{"formula": "(001)-oriented FeTaAs surface", "sg": "Pnma", "case": "top layer Fe, then As", "xc": "r2SCAN", "E_surf [J m⁻²]": 1.54}
{"formula": "(110)-oriented Pb2Zr6O surface", "sg": "P4/mnc", "xc": "r2SCAN", "E_surf [J m⁻²]": 1.46}